cesium zirconium arsenide (CsZr2As3) in No. 164 by r2SCAN => unit cell volume (Z = 1) 156.8 Å³
Ba3Mg7Ge4 in C2/m by r2SCAN => unit cell volume 731.1 Å³, number of formula units Z 2
Hf-Ni-Cu compound Hf2Ni3Cu3 in No. 155 by PBEsol => unit cell volume (hexagonal axes, 24 atoms) 316.4 Å³, volume per atom 13.19 Å³
Ta2Si3C2Ge3 in R3m by PBEsol => unit cell volume (hexagonal axes) 478.6 Å³, number of formula units Z 3
barium silicide (BaSi2) in No. 141 by r²SCAN-L => unit cell volume (12 atoms) 307.5 Å³
full-Heusler VFe2Al by PET-OMAD-S (machine-learned potential) => unit cell volume (16 atoms) 179.4 Å³
Ba4Sr4Si3Ge in P-43m by HSE06 => unit cell volume (12 atoms) 483.4 Å³
NbMo in Cmmm by PET-OMAD-S (machine-learned potential) => unit cell volume 65.24 Å³, number of atoms in the cell 4